La$_{2}$Ni$_{2}$Al (Cmmm, orthorhombic) was studied in r²SCAN, where its resistivity times mean free path along worst axis equals 27.6 ×10⁻¹⁶ Ω m². Within r²SCAN, Sc$_{4}$RhIr$_{2}$ (R-3m, rhombohedral) is found to have a resistivity times mean free path along worst axis of 16.9 ×10⁻¹⁶ Ω m². Ni$_{2}$RhPt$_{9}$ (P4/mmm, tetragonal) was studied in r²SCAN, where its resistivity times mean free path along worst axis equals 7.92 ×10⁻¹⁶ Ω m² and its spin polarisation of current equals -19 %. Within r²SCAN, MgRu2Ge2 (P4/mbm) is found to have a resistivity times mean free path along worst axis of 16.7 ×10⁻¹⁶ Ω m². Within r²SCAN, PaSi$_{2}$ (P6/mmm, hexagonal) is found to have a resistivity times mean free path along worst axis of 15.5 ×10⁻¹⁶ Ω m². Ca$_{4}$Cu$_{5}$Sn$_{3}$ (Cm, monoclinic) was studied in r²SCAN, where its resistivity times mean free path along worst axis equals 72.7 ×10⁻¹⁶ Ω m². Within r²SCAN, La$_{3}$FeIn$_{3}$Ge$_{2}$ (P-62m, hexagonal) is found to have a resistivity times mean free path along worst axis of 58.0 ×10⁻¹⁶ Ω m². Ba$_{2}$Pd$_{6}$SbP (R-3m, rhombohedral) was studied in r²SCAN, where its resistivity times mean free path along worst axis equals 33.2 ×10⁻¹⁶ Ω m². Zr$_{2}$PdPtGa$_{2}$ (P-6m2, hexagonal) was studied in r²SCAN, where its resistivity times mean free path along worst axis equals 22.0 ×10⁻¹⁶ Ω m². MoIrGa (I4mm, tetragonal) was studied in r²SCAN, where its resistivity times mean free path along worst axis equals 23.6 ×10⁻¹⁶ Ω m². Zr$_{4}$Co$_{3}$Rh (Pm, monoclinic) was studied in r²SCAN, where its resistivity times mean free path along worst axis equals 30.2 ×10⁻¹⁶ Ω m² and its spin polarisation of current equals -9 %. Zr$_{5}$Ga$_{2}$Sb$_{2}$ (Cmce, orthorhombic) was studied in r²SCAN, where its resistivity times mean free path along worst axis equals 27.6 ×10⁻¹⁶ Ω m².